[DFT-r2SCAN] ScBi2Ba3O9 [P-3m1] (remark: metallic, and in good metals electrons carry most of the heat): bulk over shear modulus = 1.64, longitudinal sound speed = 5.69 km/s, transverse sound speed = 3.30 km/s, mean sound speed = 3.66 km/s, Debye temperature = 438 K, minimum lattice thermal conductivity = 1.1 W/(m K)
[r2SCAN+U] RhFeNi2O6 [R3] (remark: without LO-TO splitting): highest zone-center phonon frequency = 644 cm-1
[optB86b-vdW] Al2Pu [Cmmm]: net magnetic moment = 0.00 μB/atom
[BLYP] La2BaO2 [I4/mmm] (remark: doubtful: it relaxed to a cell whose proportions differ from the given one's by over 8%): lowest optical phonon at the zone centre (negative if imaginary) = 30.53 cm⁻¹
[DFT-r2SCAN] CaAgAuIn [F-43m]: reflectance (450 nm) = 76 %, reflectance (550 nm) = 83 %, reflectance (633 nm) = 85 %, reflectance (650 nm) = 85 %
[DFT-HSE06] MnLaGe [Pmmn], parallel spin configuration: net magnetic moment = 1.27 μB/atom
[DFT-r2SCAN] AlGe [Cm]: nearest neighbours (Al–Ge) = 2.48 Å
[HSE06+D3] ZrGa8Ge3Br32 [C2/m] (remark: the magnetic order is undecided): net magnetic moment = 0.05 μB/atom
[DFT-r2SCAN] CaRa2SeO6 [Fm-3m]: volume = 14.5 Å³/atom
[r2SCAN+rVV10] hexagonal cadmium(II) selenide: nearest neighbours (Cd–Se) = 2.64 Å
[r2SCAN with HSE06 band edges] Ga2MgBa2P4 [C2/m], Li_Mg center, growth conditions most conducive to defect formation: formation energy with Fermi level at valence band top (charge +1) = -0.32 eV, formation energy with Fermi level at valence band top (charge -1) = 0.85 eV
[DFT-r2SCAN] SnCo3B [Pm-3m]: electrons per atom (filled shells, B 2p) = 2.7, band centre from the Fermi level (filled shells, B 2p) = -4.81 eV
[r2SCAN+rVV10] ceric molybdate (CeMo2O8) [P-3m1]: exfoliation energy = 29.3 meV/Å², exfoliation energy = 91 meV/atom, layer ionisation energy = 9.15 eV, layer electron affinity = 6.80 eV
[r2SCAN+U shifted to the HSE06 gap] PuFeHgO6 [P-31c]: refractive index at long wavelengths = 2.55, electronic permittivity = 6.52, refractive index at 589 nm = 2.95, birefringence at long wavelengths = 0.244, birefringence at 589 nm = 0.365, onset of direct absorption at 1 per μm = 2.20 eV
[DFT-HSE06] C24H30N2O6 [P1]: theoretical band gap = 4.05 eV
[DFT-r2SCAN] LiRbH2Br2Cl2 [C2], ε_[010] = +1.2%, uniaxial: hole mass (harmonic mean over directions) = 2.025 m_e
[r2SCAN shifted to the HSE06 gap] PtSiP [Pbca]: theoretical onset above band gap = 0.56 eV, onset of direct absorption at 10 per μm = 1.48 eV, direct absorption at 589 nm = 34 per μm, efficiency of an ideal solar cell 0.5 μm thick by direct absorption = 12.9 %
[DFT-r2SCAN] Au3Pd4Ti2 [C2/m]: permittivity at 633 nm (ε1) = 7.9, permittivity at 633 nm (ε2) = 26
[DFT-r2SCAN] Ti3Bi2Sm2O12 [I4/mmm]: hydrostatic bulk modulus = 143 GPa
[DFT-PBEsol] Sn8PtPd5 [P2/m], applied [001]–[010] shear of +1.2%: density of states within about 0.4 eV of the Fermi level = 0.354 states/eV per atom, energy relative to the unstrained cell = 0.395 meV/atom, shear stress = 0.513 GPa
[r2SCAN+rVV10] InRb2Br5 [I4mm]: field gradient Vzz (Rb) = 0.92 ×10²¹ V/m², field gradient's asymmetry (Rb) = 0.43, quadrupole coupling size (Rb) = 2.97 MHz, highest NQR line (Rb) = 1.53 MHz, field gradient Vzz (In) = 4.14 ×10²¹ V/m², field gradient's asymmetry (In) = 0.00
[DFT-r2SCAN] Sc3Zn2Cd [P4/mmm]: resistivity from phonons at 300 K (in the basal plane) = 26.27 μΩ cm, resistivity from phonons at 300 K (along c) = 27.12 μΩ cm, electron-phonon coupling constant λ = 0.304, electrons' mean free path at 300 K = 5.066 nm
[DFT-HSE06] Cu4Cd2Ge2SeSTe6 [Cm], -1.5% biaxial strain in the (001) plane: theoretical band gap = 0.81 eV
[r2SCAN+rVV10] USc3Rb4Te8 [R-3m]: band centre from the valence band top (filled shells, U 5f) = -0.22 eV, electrons per atom (filled shells, Te 5s) = 1.8, band centre from the valence band top (filled shells, Te 5s) = -11.32 eV, electrons per atom (filled shells, Te 5p) = 4.8, band centre from the valence band top (filled shells, Te 5p) = -2.96 eV
[DFT-HSE06] m-hafnium(IV) oxide, N_i-Nb_Hf associate (remark: Nb_Hf–N_i can rearrange into a lower defect; N_i can rearrange into a lower defect): binding energy (positive if they attract) (Nb_Hf(+1) + N_i(+3) → Nb_Hf–N_i(+4)) = 0.00 eV, binding energy (positive if they attract) (Nb_Hf(+1) + N_i(+2) → Nb_Hf–N_i(+3)) = -0.36 eV, binding energy (positive if they attract) (Nb_Hf(+1) + N_i(+1) → Nb_Hf–N_i(+2)) = 0.05 eV, binding energy (positive if they attract) (Nb_Hf(+1) + N_i(-1) → Nb_Hf–N_i(0)) = 0.70 eV
[r2SCAN shifted to the HSE06 gap+SOC] TlLi2SbBr6 [R-3]: refractive index at long wavelengths = 2.13, electronic permittivity = 4.52, refractive index at 589 nm = 2.29, birefringence at long wavelengths = 0.029, birefringence at 589 nm = 0.037, onset of direct absorption at 1 per μm = 2.64 eV
[DFT-HSE06] V6O11 [P-1]: electronic permittivity = 6.82, refractive index = 2.61, birefringence = 0.303, reflectance below the gap = 0.199, electronic polarisability = 27.1 Å³ per formula unit
[r2SCAN+SOC] GaRhCl6 [C2]: r2SCAN gap with the coupling = 2.17 eV
[r2SCAN+rVV10] In4NiSr [Cmcm]: shear modulus = 34 GPa, Young's modulus = 86 GPa
[DFT-r2SCAN] Ru2YB2 [Fddd]: states at the Fermi level per eV per atom of its element (Y 4d) = 0.18, states at the Fermi level per eV per atom of its element (Ru 4d) = 0.42, states at the Fermi level per eV per atom of its element (B 2p) = 0.094
[DFT-r2SCAN] InZn7 [Fm-3m]: electrons per atom (filled shells, Zn 3d) = 10, band centre from the Fermi level (filled shells, Zn 3d) = -7.79 eV, electrons per atom (filled shells, In 5s) = 1.6, band centre from the Fermi level (filled shells, In 5s) = -6.47 eV, electrons per atom (filled shells, In 5p) = 3.4, band centre from the Fermi level (filled shells, In 5p) = -4.50 eV
[DFT-HSE06] Ti4Sr3BaO12(001) surface [P4/mmm], terminated by TiO2 over SrO, TiO2, SrO, TiO2 and SrO, from the bulk band edges: surface ionization energy = 7.15 eV